Computed values

Nb3VO8 (Cm); r²SCAN; cohesive energy per atom: 6.66 eV/atom; total DOS at the Fermi energy: 0.19 per eV per atom; band value of the electronic specific heat coefficient: 5.3 mJ/(mol K²); mass density: 4.80 g/cm³
Ni5GaSe2 (I4/mmm), -1% biaxial strain in the (001) plane; PBEsol+DMFT; Sommerfeld coefficient γ: 12.840 mJ/(mol K²)
InCo4Sc (No. 216); r²SCAN; energy above hull (E_hull): 7 meV per atom; cohesive energy per atom: 4.40 eV/atom; total DOS at the Fermi energy: 1.07 per eV per atom; band value of the electronic specific heat coefficient: 15.12 mJ/(mol K²); mass density: 7.90 g/cm³
Mg2SiO4 (R-3); r2SCAN, quasi-harmonic to first order, at constant pressure, with the electrons' part, if any; CP (r²SCAN, T = 300 K): 115.5 J/(mol K); vs experiment: Mg2SiO4 (Pnma): heat capacity 118.5 J/(mol K) (298 K)